First-principles data

Calculations on In6PoO12 in R-3 with DFT-r2SCAN yield a formation energy of -1.61 eV/atom.
With r2SCAN+rVV10, we obtain for the bismuth fluoride BiF5 in C2/c a formation energy of -1.97 eV/atom.
Calculations on NpK2I2Cl4 in I4/mmm with r2SCAN+U yield a formation energy of -1.91 eV/atom.
Calculations on ScSnO2 in R-3m with SOGGA yield a formation energy of -2.51 eV/atom.
Calculations on ZrTi2Ag in P4/mmm with DFT-r2SCAN yield a formation energy of 0.06 eV/atom.
Calculations on the rubidium silver chloride Rb2AgCl3 in Pnma with r2SCAN+rVV10 yield a formation energy of -1.75 eV/atom.
Calculations on GdMgAg2 intermetallic in Fm-3m with DFT-r2SCAN yield a formation energy of -0.25 eV/atom.
With DFT-r2SCAN, we obtain for the scandium titanium phosphide ScTiP2 in P4/mmm a formation energy of -1.42 eV/atom.